{"compound": "tetragonal Ba2ZrS2Te2", "space_group": "#139", "method": "HSE06 hybrid DFT", "cell volume V [Å³]": 442.0, "number of formula units Z": 2}
{"compound": "tetragonal NaScO2", "space_group": "#122", "method": "PET-OMat-S (machine-learned potential)", "cell volume V (Z = 4) [Å³]": 250.7}
{"compound": "Pd5Ga2Ge", "space_group": "Pbam", "method": "r2SCAN meta-GGA", "cell volume V [Å³]": 237.1, "number of formula units Z": 2}
{"compound": "tetragonal BaCaTi2O6", "space_group": "#99", "method": "r2SCAN meta-GGA", "cell volume V [Å³]": 121.9, "number of formula units Z": 1}
{"compound": "β-SrBr2", "space_group": "Fm-3m", "method": "r2SCAN meta-GGA", "volume of the conventional unit cell (12 atoms) [Å³]": 406.0}
{"compound": "tetragonal MgHfZn", "space_group": "#129", "method": "PET-OMat-S (machine-learned potential)", "unit cell volume [Å³]": 116.5, "number of atoms in the cell": 6, "volume per atom [Å³]": 19.42}
{"compound": "orthorhombic MgCdHg3Te5", "space_group": "#44", "method": "DFT-LDA", "unit cell volume (20 atoms) [Å³]": 666.5, "volume per atom [Å³]": 33.32}
{"compound": "tetragonal Pt2Pd8MgInGe2", "space_group": "#139", "method": "DFT (PBEsol)", "conventional cell volume [Å³]": 438.9, "number of atoms in the cell": 28}
{"compound": "trigonal GaBAsSb", "space_group": "#156", "method": "MS-PBEl", "remark": "doubtful: the cell isn't fully relaxed", "conventional cell volume [Å³]": 250.4, "number of atoms in the cell": 12}
{"compound": "Ni2MoO6", "space_group": "P-31m", "method": "r²SCAN+U", "unit cell volume (Z = 1) [Å³]": 87.03}
{"compound": "half-Heusler TaCoSn", "method": "r2SCAN meta-GGA", "unit cell volume (12 atoms) [Å³]": 207.7}
{"compound": "rhombohedral ScHCl", "space_group": "#166", "method": "r²SCAN+rVV10", "volume of the conventional unit cell (hexagonal axes) [Å³]": 275.2, "number of atoms in the cell": 18}
{"compound": "trigonal Hf3V3Al6C10", "space_group": "#164", "method": "SevenNet-l3i5 (machine-learned potential)", "unit-cell volume (22 atoms) [Å³]": 241.3}
{"compound": "tetragonal ordered Pt3Si0.75Ge0.25", "space_group": "#111", "method": "DFT (PBEsol)", "cell volume V [Å³]": 234.2, "number of atoms in the cell": 16}
{"compound": "monoclinic Zn2SnGeN4", "space_group": "#7", "method": "DFT (PBEsol)", "conventional cell volume [Å³]": 197.4, "number of formula units Z": 2, "volume per atom [Å³]": 12.34}
{"compound": "trigonal Pb3Au2Hg2Sb4", "space_group": "#164", "method": "PET-OMAD-S (machine-learned potential)", "cell volume V [Å³]": 300.6, "number of atoms in the cell": 11}